Crystal	Symmetry	Case	Theory	Result
PbZnSe2	P-4m2	-	LDA	lowest optical phonon at the zone centre (negative if imaginary) 30.60 cm⁻¹
Tl2TiO3	P2_1/m	-	r2SCAN+rVV10	cohesive energy 5.09 eV/atom
LiMnPdGe	F-43m	transition: Curie	PBE force theorem	Curie-Weiss temperature by the force theorem 941 K; magnon bandwidth by the force theorem 150 meV; spin-wave stiffness by the force theorem 342 meV Å²
Bi2CdS4	C2/m	-	r2SCAN+D4	volume 24.5 Å³/atom
KScO2	R-3m	-	r²SCAN	hole self-trapping energy 0.43 eV; depth of the self-trapped hole's level 1.46 eV
Ba2CaF6	I4/mmm	-	r2SCAN0	calculated least direct gap 9.78 eV; density 4.54 g/cm³; energy above competing phases 58 meV/atom
MoRuN	P4/nmm	using the TaRuN cell parameters	PBEsol	density of states within about 0.2 eV of the Fermi level 0.871 states/eV per atom; Drude plasma energy (mean over directions) 5.490 eV; Drude plasma energy (in the basal plane) 6.306 eV; Drude plasma energy (along c) 3.298 eV; resistivity times mean free path, ρλ (mean over directions) 6.785 10⁻¹⁶ Ω m²; resistivity times mean free path, ρλ (in the basal plane) 5.333 10⁻¹⁶ Ω m²
YBi2O4Cl	P4/mmm	-	r²SCAN	highest vibration at Γ, without the longitudinal shift 549 cm⁻¹; frequency of the strongest Raman line 125 cm⁻¹; scattering efficiency of the strongest Raman line above 50 cm⁻¹ 289.2 10⁻⁹ per cm and steradian; scattering efficiency of all the Raman lines above 50 cm⁻¹, longitudinal ones aside 761.6 10⁻⁹ per cm and steradian; share of the strongest Raman line in the area of all above 50 cm⁻¹, longitudinal ones aside 38 %